formula; symmetry; method; result
Pd4H3; R-3m; r2SCAN meta-GGA; "energy relative to competing phases 28 meV per atom; Fermi-level density of states 0.24 per eV per atom"
InSnSeCl; Pmn21; optB86b-vdW; energy relative to competing phases 1 meV per atom
CsTlSn2Te6; P1; r2SCAN meta-GGA; "energy relative to competing phases 31 meV per atom; atomisation energy per atom 2.69 eV per atom"
CoFe2TcO6; R3; r²SCAN+U; energy relative to competing phases 22 meV per atom
Na3LuTiO5; C2; HSE06 hybrid DFT; energy relative to competing phases 35 meV per atom
Sr4Ge4SeS7; P21; r²SCAN+rVV10; energy relative to competing phases 31 meV per atom
CuReN2; P63/mmc; r2SCAN meta-GGA; energy relative to competing phases -128 meV per atom
BaMn2N2; I4/mmm; r2SCAN meta-GGA; energy relative to competing phases 12 meV per atom
IrBrF5; P-1; r2SCAN meta-GGA; energy relative to competing phases 31 meV per atom
SrZnO2 (strontium zincate); Pnma; r²SCAN+rVV10; energy relative to competing phases -14 meV per atom
Li2BiCuI6; R3; r²SCAN+D4; energy relative to competing phases 36 meV per atom
Nb2BeGe; P21/m; r2SCAN meta-GGA; "energy relative to competing phases -42 meV per atom; Fermi-level density of states 0.22 per eV per atom"